Calculated properties

With PET-OMat-S (machine-learned potential), we obtain for orthorhombic Ag₃BrI₂ (Imm2, #44) a unit cell volume of 416.4 Å³ and a number of atoms in the cell of 12.